Computed values

According to r2SCAN+rVV10, HfZrTi$_{8}$Mn$_{2}$ [P-1] has a volume of the unit cell of 198.8 Å³ and a number of atoms in the cell of 12.
According to MACE-MPA-0+D3(BJ) (machine-learned potential), gadolinium orthovanadate (GdVO$_{4}$) [P4/nbm] has a cell volume of 146.8 Å³ and a number of formula units Z of 2.
At the r2SCANh level, Cr7(PO4)6 [P-1] shows a volume of the unit cell (Z = 1) of 401.4 Å³.
At the WC level, Mg$_{2}$LiPd [Fm-3m] shows a unit cell volume of 266.8 Å³ and a number of formula units Z of 4.
According to r2SCAN+D3, yttrium oxide bromide (YOBr) [I4/mmm] has a volume of the unit cell (Z = 4) of 275.3 Å³.
At the r²SCAN level, ZnInPS [R3m] shows a unit cell volume (hexagonal axes, 12 atoms) of 275.3 Å³.
At the r²SCAN level, Fr$_{2}$NaMnH$_{6}$ [P-3m1] shows a unit cell volume of 195.2 Å³, a number of formula units Z of 1 and a volume per atom of 19.52 Å³.
According to r2SCAN+U, MgCo2(PO4)2 [C2/c] has a cell volume V of 1171 Å³ and a number of formula units Z of 8.
According to B3LYP, In$_{8}$Si$_{7}$O$_{24}$(AsO$_{4}$) [Cm] has a cell volume V of 1103 Å³ and a number of formula units Z of 2.
At the AM05 level, In$_{4}$Sb$_{3}$Bi [P-43m] shows a unit cell volume of 286.6 Å³ and a number of atoms in the cell of 8.
According to r²SCAN, Cd$_{2}$Pt$_{3}$O$_{8}$ [P6$_{3}$mc] has a unit cell volume of 334.4 Å³ and a number of atoms in the cell of 26.
At the r2SCAN+rVV10 level, copper iron diselenide (CuFeSe$_{2}$) [P-4m2] (remark: not the ground state) shows a cell volume of 83.16 Å³ and a number of atoms in the cell of 4.
According to LAK, Zn$_{3}$NSb [Pm-3m] has a cell volume (5 atoms) of 79.60 Å³ and a volume per atom of 15.92 Å³.
At the r2SCAN+rVV10 level, SmCuAsO [P4/nmm] shows a volume of the conventional unit cell (8 atoms) of 132.6 Å³ and a volume per atom of 16.58 Å³.
According to r2SCAN+rVV10, NiCoMoS$_{4}$ [C2] has a cell volume (Z = 16) of 1745 Å³.
At the PBEsol level, Bi$_{2}$PbSnO$_{6}$ [R-3] shows a unit cell volume (hexagonal axes) of 487.1 Å³ and a number of formula units Z of 3.
According to r2SCAN+rVV10, zinc telluride (ZnTe) [P-3m1] has a unit cell volume (Z = 2) of 113.0 Å³.
At the r²SCAN level, RhSbS [Pmn2$_{1}$] shows a unit cell volume of 115.5 Å³ and a number of atoms in the cell of 6.
At the HSE06+D3 level, LiAgTe$_{2}$F$_{10}$ [P-1] shows a volume of the conventional unit cell (28 atoms) of 420.8 Å³.
According to r²SCAN, La$_{5}$In$_{3}$ [I4/mcm] has a unit cell volume (Z = 4) of 1062 Å³.
According to r²SCAN, ZrCo$_{4}$Si$_{2}$ [P4$_{2}$/mnm] has a cell volume of 176.8 Å³ and a number of formula units Z of 2.
According to PBEsol+D3(BJ), bismuth thioiodide (BiSI) [P3m1] has a unit cell volume of 89.29 Å³, a number of formula units Z of 1 and a volume per atom of 29.76 Å³.
According to BEEF-vdW, C5H3At2N [Fmm2] has a volume of the unit cell (44 atoms) of 886.9 Å³.
At the LDA level, CoAgAl$_{2}$ [P4/mmm] shows a volume of the conventional unit cell of 52.88 Å³ and a number of atoms in the cell of 4.
At the r²SCAN level, Ca$_{2}$SnN [Cmcm] shows a unit cell volume (Z = 4) of 346.9 Å³.
According to HSE06, ordered Cs$_{0.75}$Rb$_{0.25}$Hg [P1] has a unit cell volume (8 atoms) of 409.5 Å³ and a volume per atom of 51.19 Å³.
According to PET-OMat-S (machine-learned potential), HfNbN$_{2}$ [P4/mmm] has a volume of the conventional unit cell of 45.37 Å³ and a number of formula units Z of 1.
At the r²SCAN level, SrPd [Cmcm] shows a volume of the conventional unit cell of 217.1 Å³, a number of atoms in the cell of 8 and a volume per atom of 27.14 Å³.
According to PBEsol, tetragonal lanthanum orthovanadate has a unit cell volume of 358.3 Å³ and a number of atoms in the cell of 24.
At the r2SCAN+rVV10 level, Na$_{2}$[B(OH)$_{4}$]Cl [P4/nmm] shows a conventional cell volume of 245.3 Å³ and a number of atoms in the cell of 24.
At the r²SCAN level, CdZn$_{2}$Te$_{3}$ [Cc] shows a unit cell volume (Z = 4) of 734.6 Å³.
At the r²SCAN level, B20 PtAl [P213] shows a cell volume V (8 atoms) of 116.1 Å³.